Simulation summary

crystal, space group, method, result
Ba1 Sn2 Zn2, #129, DFT-r2SCAN, elastic compliance sum S11 + S12 at 0 K 12.6 1/TPa; s13(0 K) -5.57 1/TPa; s33(0 K) 17.2 1/TPa
scheelite-type GdVO4, -, DFT-r2SCAN, elastic compliance sum S11 + S12 at 0 K 3.82 1/TPa; s13(0 K) -1.85 1/TPa; s33(0 K) 6.55 1/TPa
orthorhombic NiGe, Pnma, DFT-r2SCAN, s11(0 K) 8.66 1/TPa; s22(0 K) 10.2 1/TPa; s33(0 K) 8.01 1/TPa; s12(0 K) -5.12 1/TPa; s13(0 K) -2.18 1/TPa; s23(0 K) -2.64 1/TPa